DFT results

formula & space group & method & remark & result \\
\hline
Ag2PbHfS4 & C2/m & PBEsol & - & unit-cell volume (16 atoms) 352.3 Å³ \\
Ca$_{2}$SnSe$_{3}$ & #164 & LDA & - & cell volume (Z = 1) 150.7 Å³ \\
KNO3 & R3m & r2SCAN & - & cell volume (hexagonal axes, 15 atoms) 226.3 Å³ \\
Rh$_{4}$AuPb$_{3}$ & #123 & BEEF-vdW & - & cell volume (8 atoms) 149.9 Å³ \\
SrPd & #194 & r2SCAN & - & conventional cell volume (4 atoms) 112.2 Å³ \\
Be$_{3}$ZnTe$_{4}$ & #215 & GFN1-xTB (tight binding) & - & cell volume 184.7 Å³; number of formula units Z 1 \\
Sn$_{2}$Ge$_{3}$S$_{2}$Se$_{3}$ & #160 & LDA & doubtful: it relaxed to a cell whose proportions differ from the given one's by over 8% & volume of the conventional unit cell (hexagonal axes) 663.1 Å³; number of formula units Z 3 \\
dilithium cuprate (Li$_{2}$CuO$_{2}$) & #12 & r2SCAN & - & volume of the unit cell (10 atoms) 91.40 Å³; volume per atom 9.140 Å³ \\
MgCd3Te4 & C2/m & LDA & - & conventional cell volume 413.2 Å³; number of formula units Z 2; volume per atom 25.83 Å³ \\
Ga3SeS & P2/m & r2SCAN+SOC & - & unit cell volume 202.2 Å³; number of atoms in the cell 10 \\
CsI4Tl & I-4 & r2SCAN & - & unit cell volume (12 atoms) 595.4 Å³ \\
calcium carbodiimide (CaCN$_{2}$) & #194 & PET-MAD-S 1.6 (machine-learned potential) & - & cell volume V (Z = 2) 117.1 Å³ \\